First-principles data

| compound | symmetry | method | zero-frequency electronic refractive index (directional average) |
|---|---|---|---|
| InScN2 | R3m | PBEsol | 2.661 |